Simulation summary

Heusler SnTiCo₂ was studied in r²SCAN, where its total spin moment equals 2.0 μB/formula unit.

Within r²SCAN+rVV10, La₂CCl₂ (R3̄m) is found to have a net moment of 0.00 μB/formula unit.

Within r²SCAN+rVV10, Na₅KP₂ (Immm) is found to have a total magnetic moment of 0.00 μB/formula unit.

Within HSE, SnMgK₂O₄ (P2/c) is found to have a magnetic moment of 0.00 μB per formula unit.

MgZn10Al18HfO40 (C2/m) was studied in r²SCAN, where its net magnetic moment equals 0.00 μB/formula unit.

Within GGA-PBEsol, Bi₃Li₃Te₂O₁₂ (Ia3̄d) is found to have a net moment per formula unit of 0.00 μB.

SnMn₃N (Cmcm) was studied in GGA-PBEsol (remark: other calculations of this phase find no net moment), where its net moment per formula unit equals 6.02 μB.

Within r²SCAN, Ni₂VScSb₂ (R3m) is found to have a magnetic moment of 0.00 μB/formula unit.

Mn3Pd5 (P2/m) was studied in r²SCAN, where its net magnetisation equals 0.00 μB per formula unit.

NiCoBaAs₂ (I4̄m2) was studied in GGA-PBEsol (remark: doubtful; other calculations of this phase find no net moment), where its net magnetic moment equals 0.71 μB per formula unit.

Within r²SCAN, Ba3Sr4Mg (P4/mmm) is found to have a total magnetic moment per formula unit of 0.2 μB.

Ti₂PbBaO₆ (Amm2) was studied in r²SCAN+rVV10, where its net magnetic moment equals 0.00 μB per formula unit.

GdKTe₂ (R3̄m) was studied in GGA-PBEsol (remark: other calculations of this phase find no net moment), where its net magnetic moment equals 7.0 μB/formula unit.

ScBiKr₂F₆ (Fm3̄m) was studied in r²SCAN, where its total magnetic moment per formula unit equals 0.00 μB.

Ga₂Mg₂O₃ (Pm) was studied in r²SCAN, where its magnetic moment equals 0.00 μB per formula unit.

Pd₁₅MnTi₄ (P4/mmm) was studied in r²SCAN, where its total spin moment equals 4.49 μB/formula unit.